Computed values

Q: What does a photodiode's simulation (drift-diffusion, with HSE06's gap and AMSET on r2SCAN's bands) give for Al4GeO8 [C2/m]?
A: The photodiode 3 dB bandwidth is 0.84 GHz, the product of 3 dB bandwidth and QE is 0.13 GHz, the saturation photocurrent density is 197.6 A/cm² and the photodiode quantum efficiency (QE) at 193 nm is 16 %.